formula, symmetry, functional, result
monoclinic Al2CaSiO6, Cc, r²SCAN, elastic constant C11 259 GPa; elastic constant C12 91.3 GPa; elastic constant C13 84.3 GPa; elastic constant C22 261 GPa; elastic constant C23 88.7 GPa; elastic constant C33 283 GPa
monoclinic RhCa6Sr, C2/c, r²SCAN, elastic constant C46 1.1 GPa
triclinic C24H22Na2O12P4, P-1, r2SCAN+rVV10, elastic constant C24 -1.1 GPa; elastic constant C25 -2.9 GPa; elastic constant C26 -4.2 GPa; elastic constant C34 -17.4 GPa; elastic constant C35 -15.3 GPa; elastic constant C36 7.6 GPa
monoclinic In2ZnCa2, C2/m, r²SCAN, elastic constant C46 1.8 GPa